Simulation summary

compound	space group	method	remark	result
Cr₂NZn	P6₃/mmc	DFT (LDA)	-	unit cell volume (8 atoms) 82.21 Å³
Ca4Cd	I4/m	DFT-r2SCAN	-	unit cell volume (Z = 2) 370.7 Å³
O₃V	R3̄m	DFT-PBEsol	doubtful	unit cell volume (hexagonal axes, 12 atoms) 146.6 Å³
CoLa₂	I4/mcm	DFT-r2SCAN	-	unit cell volume (Z = 4) 336.1 Å³; volume per atom 28.01 Å³
C₂Y₃	P3̄m1	r2SCAN+rVV10	-	unit cell volume 105.0 Å³; number of formula units Z 1
PdPt5	P-6m2	DFT-PBE	-	unit cell volume 93.97 Å³; number of formula units Z 1
As₅Au₄P	Cm	DFT-r2SCAN	-	unit cell volume (20 atoms) 442.2 Å³
Ag₇Ga₈RuS₁₂Te₄	P1	DFT-r2SCAN	-	unit cell volume (Z = 1) 746.6 Å³
BaPbSr	Pnma	r2SCAN+rVV10	-	unit cell volume 497.9 Å³; number of atoms in the cell 12; volume per atom 41.49 Å³
BaNb2O6	Pmma	MACE-MPA-0 (machine-learned potential)	-	unit cell volume 265.5 Å³; number of atoms in the cell 18
YSe2	P4/nmm	AM05	-	unit cell volume (6 atoms) 134.8 Å³
IrNiV₆	Pm3̄	DFT-PBEsol	-	unit cell volume 102.1 Å³; number of formula units Z 1
LaPbSbTh	Pmm2	DFT-r2SCAN	-	unit cell volume (Z = 6) 829.2 Å³
tetragonal CaO₃Ti perovskite	-	r2SCANh	-	unit cell volume 221.8 Å³; number of formula units Z 4
FeH₃O₃	R3c	DFT-r2SCAN	-	unit cell volume (hexagonal axes, Z = 6) 328.9 Å³; volume per atom 7.830 Å³
Ga2TeS	R3m	PET-MAD-S 1.6 (machine-learned potential)	doubtful: it relaxed to a cell whose proportions differ from the given one's by over 8%	unit cell volume (hexagonal axes) 275.2 Å³; number of formula units Z 3
CrN₄Sc₂Si	P6̄m2	DFT-PBE	-	unit cell volume (8 atoms) 91.50 Å³
COY₂	I4₁/amd	DFT-r2SCAN	-	unit cell volume (16 atoms) 243.8 Å³; volume per atom 15.24 Å³
AuSbSe2	R-3m	PET-OMat-S (machine-learned potential)	-	unit cell volume (hexagonal axes, Z = 3) 385.8 Å³; volume per atom 32.15 Å³
BaNbO₆PbZr	Pmmm	DFT-PBEsol	-	unit cell volume (10 atoms) 139.3 Å³
O₂Ru	I4/m	DFT-r2SCAN	-	unit cell volume (Z = 8) 315.6 Å³
BaPdSn₂	Cmcm	HSEsol	-	unit cell volume 430.5 Å³; number of formula units Z 4
ScAuIn5	P4/mmm	PET-OMAD-S (machine-learned potential)	-	unit cell volume (7 atoms) 159.8 Å³
alpha-PbO2-type O₂Sn	-	DFT-HSE06	-	unit cell volume (Z = 4) 142.0 Å³